* FeCs$_{4}$S$_{2}$I$_{2}$ (space group Cmmm): r²SCAN+rVV10 formation energy -1.39 eV/atom
* Tl4SiS4 (space group Cc): r²SCAN+rVV10 change of the mean refractive index with pressure 94.45 10⁻³ per GPa, largest stress-optic coefficient 85.82 per TPa, largest acousto-optic figure of merit for longitudinal sound 452.4 10⁻¹⁵ s³/kg, largest Brillouin figure n⁷p²/ρv 3342.9 10⁻⁹ m² s/kg
* Nb$_{3}$SnS$_{6}$ (space group P$\bar{3}$m1): r2SCAN formation energy -1.11 eV/atom
* Mn$_{3}$K$_{2}$I$_{8}$ (space group R$\bar{3}$m): r²SCAN+U+rVV10 formation energy -1.07 eV/atom
* SnGaBaH (space group P$\bar{3}$m1): r2SCAN calculated least direct gap 0.48 eV
* LaRhH3 (space group Pm-3m): PBE volume 11.0 Å³/atom
* cubic elpasolite InKCs$_{2}$Cl$_{6}$: HSE06 calculated band gap 5.05 eV
* Au$_{4}$Pd$_{3}$Tb (space group P$\bar{4}$2m): r2SCAN density 15.13 g/cm³, states at Fermi level 0.295 per eV per atom
* Zn$_{2}$SrAs$_{2}$ (space group P$\bar{3}$m1): evGW0 from r²SCAN least direct gap by evGW0 1.33 eV
* O3-sodium cobalt oxide (space group R$\bar{3}$m), +1% (0001) biaxial strain: PBE electron effective mass 1.14 m_e
* ordered Hf$_{0.25}$Zr$_{0.75}$C (space group Pm$\bar{3}$m), vanadium atom occupying a Zr lattice site, on 1 of 12 sublattice sites: r²SCAN+SOC (remark: doubtful: it includes the strain energy of another functional's geometry) substitution energy 1.98 eV
* Sc2ON (space group P4/mmm): PBEsol resistivity at 300 K of a square wire 8 nm wide 20.2 μΩ cm
* HP1-silicon disulfide, neutral V$_\text{Si}$, μ_Si at the Si-rich limit: r2SCAN formation energy 4.44 eV
* GaIn$_{3}$P$_{2}$As$_{2}$ (space group Cm), (010) surface, t$_{film}$ = 6.2 Å: PBEsol calculated band gap 0.41 eV
* FeAcO$_{2}$ (space group R$\bar{3}$m): r²SCAN+U calculated least direct gap 0.99 eV
* LaSr$_{2}$NaSe$_{4}$ (space group I4/mmm): r2SCAN calculated least direct gap 2.52 eV